With r²SCAN with spin-orbit coupling, we obtain for Ru₃Ge₄Sb₃ (Im-3m) a signed inversion gap at the r2SCAN level (positive if normal, negative if inverted) of 0.06 eV.